crystal, symmetry, theory, remark, ΔH_mix relative to PbO2 (P42/mnm) and HfO2 (P42/mnm) [meV/atom]
HfPb3O8, Immm, PBEsol, doubtful: the cell and its end members may not have kept one structure, 21.60